First-principles data

Compound & Method & Remark & Result \\
\hline
film of Pa$\bar{3}$ CoS$_{2}$(100) on Fd$\bar{3}$m HfMo$_{2}$(100) & r2SCAN+rVV10 & - & interfacial work of separation 4.06 J/m²; shortest interfacial contact distance 2.32 angstrom; Φ(CoS$_{2}$) − Φ(HfMo$_{2}$) 0.89 eV \\
film of P$\bar{6}$2m NaO(10$\bar{1}$0) on P2/c InNbO$_{4}$(110), coincidence cell 2 & r2SCAN+rVV10 & - & interfacial work of separation 1.58 J/m²; shortest interfacial contact distance 2.11 angstrom; interface dipole barrier -0.992 eV \\
Rh(001) on O-ended PdCoO2(0001) (delafossite structure) & r2SCAN+rVV10 & - & interfacial work of separation 3.19 J/m²; W$_{adh}$ (upper limit 2 × metal surface energy) 3.19 J/m²; wetting angle θ 88 degrees; interlayer distance at the interface 1.91 angstrom \\
La(001) on B-ended HfB2(0001) (aluminium diboride structure) & r2SCAN+rVV10 & - & interfacial work of separation 4.40 J/m²; W$_{adh}$ (upper limit 2 × metal surface energy) 1.68 J/m²; wetting angle θ 0 degrees; interlayer distance at the interface 2.12 angstrom \\
P63mc BeO(10-10) on R-3c Ga2O3(10-11) & r2SCAN+rVV10 & - & interfacial work of separation 2.54 J/m²; shortest interfacial contact distance 1.59 angstrom; interface dipole barrier -0.253 eV \\
Cu(111) on MgGa2O4(001) (spinel structure) & r2SCAN+rVV10 & this method failed a lab check: a work of adhesion's change between two substrates & interfacial work of separation 0.82 J/m²; W$_{adh}$ (upper limit 2 × metal surface energy) 0.82 J/m²; wetting angle θ 124 degrees \\
film of Cmcm FeAl$_{6}$(100) on Pnma Pt$_{2}$Ge$_{3}$(100) & r2SCAN+rVV10 & - & interfacial work of separation 3.13 J/m²; shortest interfacial contact distance 2.40 angstrom; Φ(FeAl$_{6}$) − Φ(Pt$_{2}$Ge$_{3}$) -0.72 eV \\
film of Fm$\bar{3}$m Na$_{2}$Se(110) on P2/c ScNbO$_{4}$(010) & r2SCAN+rVV10 & - & interfacial work of separation 0.715 J/m²; shortest interfacial contact distance 2.38 angstrom; interface dipole barrier -0.602 eV \\